Within r²SCAN with HSE06 band edges, Li on Zn's site in Sr9Cu2Zn4O14 (space group C2/m) (site 4i at 0.39 0 0.8) (remark: further charges may be stable) is found to have a FWHM at 300 K of the luminescence from electron capture by a centre of charge 0 of 0.53 eV.